First-principles data

PBEsol gives NbCuNi (#28) (2/2 SL) a density of 9.215 g cm⁻³, an average nearest-neighbor distance of 2.499 Å, a cell parameter a of 4.793 Å, a b-axis length of 6.751 Å, a length of lattice vector c of 4.793 Å and an average distance from Cu to its 6 nearest neighbors of 2.393 Å.

r2SCAN gives Pt2BiTe (#187) a Drude plasma frequency of 5.34 eV, a Fermi velocity v_F (rms) of 6.52 ×10⁵ m/s, a resistivity–mean free path product (ρλ) of 12.0 ×10⁻¹⁶ Ω m², a minimum plasma frequency of 5.24 eV, a ħω_p (max) of 5.40 eV and a ρλ product along the best axis of 11.9 ×10⁻¹⁶ Ω m².

r2SCAN shifted to the HSE06 gap+SOC predicts that Sr2BiInTe5 (#36) has a long-wavelength index of refraction of 3.36, an electronic contribution to the dielectric constant of 11.3, a n at 589 nm of 3.76, a Δn (long-wavelength limit) of 0.393, a birefringence value (Δn) at λ = 589 nm of 0.739 and an energy at which direct absorption first reaches 1 per micrometre of 1.26 eV.

r2SCAN+rVV10 gives CaY2Po4 (#13) a heat of formation of -1.43 eV atom⁻¹.

r2SCAN+rVV10 gives Mg3In2S6 (#156) a band-gap shift per unit pressure of 40.2 meV/GPa, a theoretical band-gap deformation potential dE_g/d ln V of -2.61 eV, a theoretical direct-gap volume deformation potential a_V of -3.05 eV and a modulus of hydrostatic compression of 64.8 GPa.

r2SCAN shifted to the HSE06 gap gives Rb2W2O3(O2)4·3H2O (#2) a long-wavelength index of refraction of 1.73, an electronic contribution to the dielectric constant of 2.98, a n at 589 nm of 1.75, a Δn (long-wavelength limit) of 0.053, a birefringence value (Δn) at λ = 589 nm of 0.057 and an Abbe number (ν_d) of 40.

r2SCAN gives Fe4Ir3Pd (#47) a heat of formation of -0.16 eV atom⁻¹.

r2SCAN predicts that Cr12P7 (P-6) has a net magnetic moment μ of 0.03 μB per atom.

r2SCAN gives Zn2Si2AsP3 (#5) a shear modulus of 56.9 GPa, a Young's modulus of 141 GPa, a Poisson's ratio of 0.24, a density of 3.77 g cm⁻³, a modulus of hydrostatic compression of 89.3 GPa and a universal anisotropic index of 0.49.

r2SCAN+rVV10 gives Cu2PuBr8 (#12) a heat of formation of -0.85 eV atom⁻¹.

r2SCAN gives amorphous Zr0.76N0.24 (remark: a learned potential made the glass) a density of 6.411 g cm⁻³, a ⟨CN⟩ of 10.92, an average bond length of 2.979 Å and a per-atom formation energy of -0.740 eV atom⁻¹.

r2SCAN+D3(BJ) gives a neutral N vacancy in C3N (Cmmm) (32-atom cell, C-rich) a defect formation enthalpy ΔH_f of 4.58 eV.

r2SCAN predicts that Rb2Ga2O(BO3)2(010) surface (#14) (O-terminated, with 2 O beneath) has an energy of occupied surface states above the valence band maximum of 1.72 eV and a tensile surface stress τ averaged over in-plane directions of -0.1 N/m.

HSE06+SOC gives ZnS0.3125Se0.6875/Zn0.75Cd0.25S on ZnS0.3125Se0.6875(001) a CBO (Zn0.75Cd0.25S relative to ZnS0.3125Se0.6875) of -0.194 eV, a VBO (ZnS0.3125Se0.6875 relative to Zn0.75Cd0.25S) of 0.479 eV, a theoretical band gap of ZnS0.3125Se0.6875 of 2.560 eV and a theoretical band gap of Zn0.75Cd0.25S of 2.845 eV.

r2SCAN on a learned potential's paths gives B migration by the interstitial mechanism in β-FeB (Pnma) (path: the easiest) a migration energy barrier of 1.17 eV.

MACE-MPA-0 (machine-learned potential) gives BaSrAl2 (#63) an atomic volume of 39.3 A^3/atom.

r2SCAN predicts that Sc4Pt5Cu (#123) has an interband imaginary permittivity ε″ at 0.5 eV of 33, an interband imaginary permittivity ε″ at 0.75 eV of 30, an interband imaginary permittivity ε″ at 1 eV of 26, an interband imaginary permittivity ε″ at 1.25 eV of 18, an interband imaginary permittivity ε″ at 1.5 eV of 14 and an interband imaginary permittivity ε″ at 2 eV of 11.

r2SCAN with hybrid band edges gives amorphous Mg2Nb2O7 on a 4H-SiC substrate (remark: a learned potential made the glass; this method failed a lab check: barrier for electrons) a conduction-edge offset (Mg2Nb2O7 relative to 4H-SiC) of -0.0380 eV.

r2SCAN+rVV10 with HSE06 band edges gives a tetragonal HfO2(001)/trigonal Te(10-10) heterostructure a VBO (HfO2 relative to Te) of -3.63 eV and a CBO (HfO2 relative to Te) of 2.26 eV.

r2SCAN shifted to the HSE06 gap predicts that K3V(O2)4 (#121) has an ordinary-ray index of refraction at a wavelength of 589 nm of 1.78 and a refractive index along the c axis at 589 nm of 1.82.

PBEsol predicts that the neutral copper vacancy in Ir2CuZn (#99) (32-atom simulation cell) has a density of states within about 0.4 eV of the Fermi energy of 0.730 states/eV per atom.

DD-RSH-CAM gives MgZn5Se2Te4 (#156) ((0001) in-plane biaxial strain of -1.2%) a theoretical VBM–CBM gap of 1.88 eV.

r2SCAN gives TlMnVSe3 (Cmcm) a minimum manganese–selenium bond distance d_min of 2.44 Å, a minimum vanadium–selenium bond distance d_min of 2.62 Å and a minimum thallium–selenium bond distance d_min of 3.30 Å.

r2SCAN+U gives NaNp2Cl8 (C2/m) an atomic volume of 29.7 A^3/atom.

r2SCAN predicts that ZnAl2SiO6 (C2/c) (at 300 K) has a v_median of heat carriers along the axis of largest κ of 2.7 km/s and a median phonon lifetime (heat-carrying modes, κ_max direction) of 7.1 ps.

PBEsol predicts that InGaAl2P4(100) surface (#121) (5.6-Å-thick slab) has a surface energy of 1.03 J m-2.

r2SCAN gives AgGa (#62) a Drude plasma frequency of 5.88 eV, a Fermi velocity v_F (rms) of 10.2 ×10⁵ m/s, a resistivity–mean free path product (ρλ) of 15.3 ×10⁻¹⁶ Ω m², a minimum plasma frequency of 4.53 eV, a ħω_p (max) of 7.27 eV and a ρλ product along the best axis of 10.5 ×10⁻¹⁶ Ω m².

PBEsol gives Ga3AlN3P (#156) a lowest optical phonon frequency at Γ (imaginary shown as negative) of 80.94 cm⁻¹.

r2SCAN predicts that Sc6SnP2S3 (#12) has a shear modulus of 57.3 GPa, a Young's modulus of 142 GPa, a Poisson's ratio of 0.24, a density of 3.90 g cm⁻³, a modulus of hydrostatic compression of 90.5 GPa and a universal anisotropic index of 0.50.

r2SCAN gives Fe2MnSn(100) surface (#63) a WF of 4.18 eV.

PBEsol+U predicts that CaNb3O8 (Cm) has an electronic contribution to the dielectric constant of 5.06, a lattice contribution to the static dielectric constant of 40.5, a refractive index n of 2.25, a birefringence Δn of 0.149, a below-gap reflectance of 0.148 and an electronic polarizability of 23.6 Å³ per formula unit.

r2SCAN+U gives Na4LiCoF8 (#65) a largest on-site spin moment (sphere-integrated) of 3.14 μ_B.